First-principles data

r2SCAN gives SrLa5Zn6 in Cmmm a bulk modulus of 46 GPa.

HSE06 gives HfSc₃Ag₃S₈ in C2/m, No. 12 a calculated min. direct gap of 2.17 eV, a calculated band gap including spin-orbit coupling of 2.03 eV and a calculated smallest direct gap including spin–orbit coupling (SOC) of 2.16 eV.

r2SCAN predicts that Pd₅MgY₄ in P4/mmm, No. 123 has an ε2^inter(0.5 eV) of 67, an ε2^inter(0.75 eV) of 22, an ε2^inter(1 eV) of 19, an ε2^inter(1.25 eV) of 18, an ε2^inter(1.5 eV) of 14 and an ε2^inter(2 eV) of 7.8.

r2SCAN+rVV10 predicts that AlGaZnTeSe₃ in P1, No. 1 has a bulk modulus of 44 GPa.

r2SCAN gives the (010) surface of LiSrBS3 in Pnma (ending in half a plane of Li over S) a surface formation energy of 0.4 J/m².

r2SCAN+rVV10 gives C15H12N4O2 in P-1 a VB1–VB2 splitting of 0.03 eV.

HSE06 with spin–orbit coupling predicts that electrons as charge carriers in RbF·H₂O in Pnma, No. 62 has a Seebeck coefficient (1e+18 cm⁻³ doping, 300 K) of -405 μV/K, a Seebeck coefficient (1e+19 cm⁻³ doping, 300 K) of -214 μV/K and a Seebeck coefficient (1e+20 cm⁻³ doping, 300 K) of -69 μV/K.

r2SCAN gives V₂Sr₃H₂O₅ in Immm, No. 71 a maximum spin moment within an atomic sphere of 1.27 μ_B.

HSE06 gives GaHf₄V₃ in Pmmm, No. 47 (remark: doubtful: it includes the strain energy of another functional's geometry) an E_form of -0.3 eV per atom.

r2SCAN predicts that Ca3NbAu4 in P4/mmm has a density of states within about 0.2 eV of the Fermi energy of 0.790 states/eV per atom, a GH of 19.09 GPa, an E_VRH of 52.70 GPa, a C11 of 84.45 GPa, a C12 of 70.81 GPa and a C13 of 59.98 GPa.

r2SCAN gives the (11-20) surface of Ni2IrGa3 in P-3m1 (no spin) a surface formation energy of 1.1 J/m².

MS2 gives L12 SnNi₃ in Pm3̄m, No. 221 a density of states within about 0.4 eV of the Fermi energy of 0.728 states/eV per atom.